{"formula": "Ca10V6O25", "sg": "P-6", "xc": "DFT (r2SCAN)", "remark": "has imaginary modes", "phonon ω_min (imaginary modes negative) [cm-1]": -20, "max. phonon frequency [cm-1]": 956}
{"formula": "ADP (ammonium dihydrogen phosphate)", "sg": "I-42d, no. 122", "xc": "DFT (r2SCAN)", "remark": "has imaginary modes", "phonon ω_min (imaginary modes negative) [cm-1]": -740, "max. phonon frequency [cm-1]": 3343, "highest long-wavelength LO phonon frequency ωLO [cm-1]": 3343}